{"formula": "KRbNa2S2", "sg": "P4mm", "xc": "WC", "volume of the conventional unit cell (6 atoms) [Å³]": 160.2, "volume per atom [Å³]": 26.70}
{"formula": "klockmannite CuSe", "sg": "P63/mmc", "xc": "HSE", "cell volume [Å³]": 243.5, "number of atoms in the cell": 12}